Calculated properties

formula & space group & theory & result \\
\hline
Mg₂PdZn₂ & C2/c & r2SCAN & resistivity–mean free path product along the worst axis 15.1 ×10⁻¹⁶ Ω m² \\
Sc₂Ni₄GaSi₃ & P4̄m2 & r2SCAN & reflectance dip wavelength 440 nm; reflectivity at the dip 41 % \\